ilmenite AgSbO₃ was studied in the RPA on formation and cohesion (on r²SCAN's orbitals), where its cohesive energy by the RPA equals 3.71 eV per atom and its formation energy by the RPA equals -1.14 eV per atom.